| Crystal | Space group | System | Method | Result |
|---|---|---|---|---|
| La₄PdPt₃Si₄ | C2, monoclinic | +2% biaxial strain in the (001) plane, other dimensions held | PET-OMat-S (machine-learned potential) | energy relative to the unstrained cell 12.13 meV/atom; mean in-plane stress, positive in tension 4.119 GPa |
| Sc₃AsS₂Se₄ | Cm, monoclinic | +0.75% uniaxial strain along [010] | r2SCAN+D3(BJ) | energy relative to the unstrained cell 0.418 meV/atom; uniaxial stress, positive in tension 0.786 GPa |
| orthorhombic beryllium silicon nitride | Pna2₁, orthorhombic | -0.8% uniaxial strain along [010] | r²SCAN | energy relative to the unstrained cell 0.819 meV/atom; uniaxial stress, positive in tension -3.655 GPa |
| CaSb2RuO6 | R3 | -4.5% uniaxial strain along [0001] | SevenNet-0 (machine-learned potential) | energy relative to the unstrained cell 3.310 meV/atom; uniaxial stress, positive in tension -1.639 GPa |